Simulation summary

At the HSE06 with PBEsol spin-orbit and vibrational shifts level, CuScO2, doped with 10^20.6 cm⁻³ Mg, grown at 890 °C with anion share 1 and copper share 1 shows an acceptor energy level of 0.256 eV.

According to HSE (25% exact exchange, 33% in cubic BN), a crystal of BAs grown at anion share 1 and a temperature of 900 °C, with beryllium doping of 10^19.25 per cm³ has an acceptor energy level of 0.0488 eV.

At the VASP (PBEsol) level, beryllium-doped 4H-SiC with a doping concentration of 10^19.5 cm⁻³, grown at 1925 °C, an anion share of 1 and a hydrogen pressure of 10^0 bar (remark: hydrogen from H2 or its compound with the anion, whichever gives it the lower chemical potential) shows an acceptor energy level of 0.293 eV.

According to HSE (25% exact exchange in Si, 33% in Ge), B-doped Si (10^19.4 cm⁻³) grown at 1200 °C has an acceptor energy level of 0.0283 eV.

At the VASP (PBEsol with hybrid band edges) level, ZnO grown in a hydrogen ambient (10^0 bar, 1000 °C, anion share 1) with Na at a doping level of 10^15.6 cm⁻³ and given a post-growth anneal at 700 °C (remark: hydrogen from H2 or its compound with the anion, whichever gives it the lower chemical potential) shows an acceptor energy level of 0.579 eV.

At the VASP (PBEsol with hybrid band edges) level, Cu2O grown in a hydrogen ambient (10^0 bar, 900 °C, anion share 0.65) with Li at a doping level of 10^19.6 cm⁻³ (remark: hydrogen from H2 or its compound with the anion, whichever gives it the lower chemical potential) shows an acceptor energy level of 0.145 eV, a log10 of the compensating charge density in e/cm³ of 19.18, a base-10 logarithm of the equilibrium solubility in cm⁻³ of 21.02 and a μ − μ_sat of -0.330 eV.

According to HSE (25% exact exchange in Si, 33% in Ge), Si_(1−x)Ge_x (x = 20%) doped with 10^19.4 cm⁻³ Ga and grown at 650 °C has an acceptor energy level of 0.0430 eV.

According to HSE (33% exact exchange) with charged-cell correction, 45% SnO2-alloyed GeO2 (dopant: Al at 10^15.85/cm³, T_growth: 1000 °C, anion share: 0.66, hydrogen pressure during growth: 10^−4 bar) (remark: hydrogen from H2 or its compound with the anion, whichever gives it the lower chemical potential) has an acceptor energy level of 0.915 eV.

At the HSE06 with charged-cell correction level, a crystal of WSe2 grown at anion share 0.6 and a temperature of 650 °C, with tantalum doping of 10^19.3 per cm³ shows an acceptor energy level of 0.151 eV.

According to HSE (25% exact exchange in Si, 33% in Ge), germanium–silicon containing 35% silicon and 10^20.37 gallium atoms/cm³, annealed at 650 °C following growth at 900 °C in a hydrogen ambient of 10^−1.5 bar has an acceptor energy level of 0.0244 eV.

At the HSE (33% exact exchange) with charged-cell correction level, Ga2O3 grown in a hydrogen ambient (10^0 bar, 1000 °C, anion share 1) with Mg at a doping level of 10^15.6 cm⁻³ and given a post-growth anneal at 700 °C (remark: hydrogen from H2 or its compound with the anion, whichever gives it the lower chemical potential) shows an acceptor energy level of 1.25 eV.

At the HSE (25% exact exchange in Si, 33% in Ge) level, gallium-doped germanium with a dopant concentration of 10^20.45 cm⁻³, grown at 700 °C under a hydrogen partial pressure of 10^−4 bar and subsequently annealed at 600 °C shows an acceptor energy level of 0.00983 eV.

At the VASP (PBEsol) level, cubic BN grown at 1000 °C with anion share 0.1 and doped with carbon to a concentration of 10^17.1 cm⁻³ shows an acceptor energy level of 0.549 eV.